Fr<sub>2</sub>RbNiF<sub>6</sub> [I4/mmm, #139]; r2SCAN+U; conventional cell volume 387.6 Å³; number of formula units Z 2
Zr<sub>6</sub>NiZn<sub>5</sub> [Immm, #71]; r²SCAN; unit-cell volume (24 atoms) 433.7 Å³; volume per atom 18.07 Å³
CsOH [Cmc2<sub>1</sub>, #36]; r²SCAN; unit-cell volume 222.4 Å³; number of atoms in the cell 12
Mg<sub>2</sub>Ta<sub>2</sub>O<sub>7</sub> [C2/m, #12]; MS2; conventional cell volume 297.0 Å³; number of formula units Z 2
MgTiCl<sub>6</sub> [R-3, #148]; HSE06; volume of the conventional unit cell (hexagonal axes, Z = 3) 549.8 Å³
LiVOF [P4/mmm]; r²SCAN; unit cell volume 37.76 Å³; number of atoms in the cell 4; volume per atom 9.440 Å³
HfTaGa [Fmmm, #69]; LDA; unit cell volume (24 atoms) 414.7 Å³
Ti<sub>3</sub>Ir [Fm-3m, #225]; MACE-MPA-0 (machine-learned potential); cell volume 247.3 Å³; number of atoms in the cell 16; volume per atom 15.45 Å³
Pd<sub>2</sub>CdZn [P4/mmm, #123]; r²SCAN; conventional cell volume 61.56 Å³; number of formula units Z 1; volume per atom 15.39 Å³
Mg<sub>2</sub>InO<sub>4</sub> [I4/mmm, #139]; PBEsol; volume of the conventional unit cell 181.8 Å³; number of atoms in the cell 14
Th(AsO<sub>4</sub>)Cl [C2/m, #12]; r²SCAN; cell volume (Z = 4) 482.2 Å³
ordered LaCuGe<sub>0.5</sub>Sn<sub>0.5</sub> [P-6m2, #187]; SG4; volume of the conventional unit cell (6 atoms) 135.9 Å³
Hf4AgAu3Cu16 [P-43m]; PBEsol; cell volume (Z = 1) 322.2 Å³
La4IrZn [F-43m]; r²SCAN; unit cell volume (Z = 16) 2814 Å³
AsNO [Cc, #9]; HSE06; unit cell volume 182.7 Å³; number of formula units Z 4
Ag3PS4 [Pmn21]; OFR2; unit cell volume (Z = 2) 331.2 Å³; volume per atom 20.70 Å³
Hf<sub>2</sub>SnO [Fdd2, #43]; HSE06; unit cell volume 582.6 Å³; number of atoms in the cell 32
Ba<sub>3</sub>ZrTi<sub>2</sub>O<sub>9</sub> [P-3m1, #164]; r²SCAN; cell volume V (Z = 1) 201.0 Å³
Ga<sub>2</sub>S<sub>3</sub> [P4<sub>2</sub>nm, #102]; HSEsol; unit cell volume 502.0 Å³; number of atoms in the cell 20; volume per atom 25.10 Å³
Zn<sub>3</sub>Se<sub>2</sub>Te [P3m1, #156]; optPBE-vdW; unit-cell volume 155.4 Å³; number of atoms in the cell 6; volume per atom 25.91 Å³
Au3BiS4 [I-42m]; LDA; unit cell volume (Z = 2) 372.1 Å³
Ta<sub>6</sub>WMo [I4/mmm, #139]; r²SCAN; volume of the unit cell 278.9 Å³; number of formula units Z 2
CaPd<sub>4</sub>Au<sub>8</sub> [I4/mmm, #139]; r²SCAN; unit-cell volume (Z = 2) 472.2 Å³; volume per atom 18.16 Å³
Zn3HgSe4 [Cm]; r²SCAN; volume of the unit cell (16 atoms) 389.2 Å³
Sc3In3AlN7 [R3m]; PET-OMAD-S (machine-learned potential); unit cell volume (hexagonal axes, 42 atoms) 476.4 Å³
CdSn<sub>2</sub>Se<sub>2</sub>Te [I4/mmm, #139]; PBEsol; unit cell volume 319.0 Å³; number of formula units Z 2; volume per atom 26.58 Å³
Y<sub>3</sub>AgGa<sub>3</sub> [C2/m, #12]; r²SCAN; unit cell volume 634.8 Å³; number of formula units Z 4
AlTiSiN [P6<sub>3</sub>mc, #186]; PBEsol; volume of the unit cell 95.37 Å³; number of formula units Z 2
LiMgSi [P-62m]; r²SCAN; volume of the unit cell 150.9 Å³; number of formula units Z 3
CaVSiO5 [P21/c]; HSE06; conventional cell volume (Z = 4) 362.2 Å³
Ag2FeGeSe4 [Pmn21]; HISS (remark: not the ground state); cell volume (Z = 2) 402.4 Å³
Ga<sub>4</sub>SiO<sub>8</sub> [C2/m, #12]; r²SCAN; cell volume V 271.7 Å³; number of formula units Z 2